Calculated properties

Calculations on V6GaP (Pm-3) with DFT (r2SCAN) yield an unscreened Drude plasma energy of 3.55 eV, a lowest bulk plasmon energy of 20.19 eV, a solar absorptance of an opaque sample of 38 %, a T_vis of a 10 nm film of 15 % and an average interband ε₂ between 800 and 2500 nm of 49. With DFT (r2SCAN), we obtain for ZrNbAl2 (P4/mmm) a volume of 18 Å3/atom. With r²SCAN+rVV10, we obtain for BaAu2SnS4 (C2221) (temperature: 300 K) a wavenumber below which modes carry 50% of the heat in a polycrystal with 100 nm grains of 34 cm^-1 and a wavenumber below which modes carry 90% of the heat in a polycrystal with 100 nm grains of 71 cm^-1. Calculations on MgPbSe2(1 0 0) surface (C2/m) (4.0 Å thin film) with WC (remark: doubtful: it includes the strain energy of another functional's geometry) yield a surface formation energy of 0.4 J/m². With r²SCAN+U and HSE06, we obtain for Mn3SnO8 (P63mc) a maximum squared thickness-shear coupling factor of 0.9 %, a thin-film piezo coefficient e31f (max.) of 0.40 C m⁻² and a maximum piezoelectric energy-harvesting figure of merit (FOM) of 2.1 GPa. Calculations on SrCr2SnO6 (R3) with hybrid DFT (HSE06) yield a calculated E_g^dir of 3.90 eV and a calculated electronic band gap E_g with SOC included of 3.57 eV. With r²SCAN+rVV10, we obtain for Os2OCl8 (C2/m) an energy above the convex hull of 25 meV atom⁻¹, a cohesive energy (E_coh) of 3.49 eV per atom, a theoretical density of 4.15 g/cm³ and a formation energy with SOC of -0.717 eV per atom. With r²SCAN with HSE06 band edges, we obtain for O-site F in SiO2 (C2221) (8c site at fractional coordinates (0.16, 0.22, 0.95), growth optimized for forming this defect) a defect formation energy ΔH_D,q (q = +1, E_F = E_V) of -2.65 eV, a defect formation energy ΔH_D,q (q = 0, E_F = E_V) of 2.13 eV and a defect formation energy ΔH_D,q (q = -1, E_F = E_V) of 7.42 eV. With r²SCAN+rVV10, we obtain for Ba2ZnInN (P21/m) a calculated electronic band gap of 0.0 eV. With DFT (r2SCAN), we obtain for Ga3PAsSb (C222) a calculated electronic band gap of 0.6 eV. Calculations on CuIn3As2Te2 (P-4m2) with hybrid DFT (HSE06) yield a calculated E_g^dir of 0.50 eV, a calculated electronic band gap E_g with SOC included of 0.32 eV and a calculated direct band gap with SOC of 0.32 eV. With r²SCAN+rVV10, we obtain for Cs2KIrI6 (Fm-3m) an E_form of -1.1 eV per atom.